{"formula": "PdSbAs", "sg": "P2_13, #198", "xc": "anisotropic Eliashberg theory in r2SCAN", "superconducting temperature by anisotropic Eliashberg theory in r2SCAN [K]": 0.0}